| Crystal | Space group | Functional | Remark | Energy liberated by reaction with solid H2O [eV per molecule] |
|---|---|---|---|---|
| CuU3N6 | P21/m | r2SCAN | the crystal is unstable | 1.56 |